Simulation summary

crystal, symmetry, system, theory, net spin moment [μB/atom]
CoRhBaSb2, I-4m2, -, r²SCAN+rVV10, 0.35
MnTiCl6, R-3, +2.25% shear strain between [11-20] and [0001], HSE, 0.62
Cs10CrO5N15F, P1, -, r²SCAN+rVV10, 0.00
La6FeSn2, P-62m, -, r²SCAN, 0.00